Computed values

formula; space group; theory; result
CaMnO2; P4/mmm; r2SCAN+U; "absolute value of eQV_zz/h at the manganese nucleus 3.49 MHz; highest nuclear quadrupole resonance frequency of manganese 1.04 MHz"
BaUZrS6; No. 163; r2SCAN+rVV10; "absolute value of eQV_zz/h at the sulfur nucleus 2.64 MHz; highest nuclear quadrupole resonance frequency of sulfur 1.40 MHz"
zirconium cobalt hydride; No. 63; r²SCAN; "absolute value of eQV_zz/h at the cobalt nucleus 63.1 MHz; highest nuclear quadrupole resonance frequency of cobalt 13.3 MHz"
TiRh6Ge; No. 123; r²SCAN; "absolute value of eQV_zz/h at the germanium nucleus 1.15 MHz; highest nuclear quadrupole resonance frequency of germanium 0.192 MHz"
Na2CrSb2S6; C2/m; r²SCAN; "absolute value of eQV_zz/h at the chromium nucleus 7.76 MHz; highest nuclear quadrupole resonance frequency of chromium 3.96 MHz; Vzz(Sb) 5.15 ×10²¹ V/m²; η of the EFG at Sb 0.60; absolute value of eQV_zz/h at the antimony nucleus 67.6 MHz; highest nuclear quadrupole resonance frequency of antimony 19.1 MHz"
Hf2ZnGe; P21/m; r²SCAN; "absolute value of eQV_zz/h at the germanium nucleus 9.28 MHz; highest nuclear quadrupole resonance frequency of germanium 1.49 MHz"
BaCaBiSbO6; No. 16; r²SCAN; "absolute value of eQV_zz/h at the antimony nucleus 18.5 MHz; highest nuclear quadrupole resonance frequency of antimony 4.94 MHz"
HfZrIn2; No. 123; r²SCAN; "absolute value of eQV_zz/h at the zirconium nucleus 23.9 MHz; highest nuclear quadrupole resonance frequency of zirconium 7.17 MHz; Vzz(In) -14.4 ×10²¹ V/m²; η of the EFG at In 0.01; absolute value of eQV_zz/h at the indium nucleus 268 MHz; highest nuclear quadrupole resonance frequency of indium 44.7 MHz"
Ba2PuO2(AsO4)2; No. 12; r2SCAN+U; "absolute value of eQV_zz/h at the arsenic nucleus 48.7 MHz; highest nuclear quadrupole resonance frequency of arsenic 27.8 MHz"
BaCaFe4O8; No. 162; r2SCAN+U; "absolute value of eQV_zz/h at the calcium nucleus 2.20 MHz; highest nuclear quadrupole resonance frequency of calcium 0.471 MHz; Vzz(Fe) 1.45 ×10²¹ V/m²; η of the EFG at Fe 0.00"
NbMnNi2; No. 123; r²SCAN; "absolute value of eQV_zz/h at the manganese nucleus 2.63 MHz; highest nuclear quadrupole resonance frequency of manganese 0.788 MHz; Vzz(Ni) 1.90 ×10²¹ V/m²; η of the EFG at Ni 0.47; absolute value of eQV_zz/h at the nickel nucleus 7.46 MHz; highest nuclear quadrupole resonance frequency of nickel 3.87 MHz"
KLi6RhO6; R-3m; r²SCAN; "absolute value of eQV_zz/h at the oxygen nucleus 5.26 MHz; highest nuclear quadrupole resonance frequency of oxygen 1.55 MHz"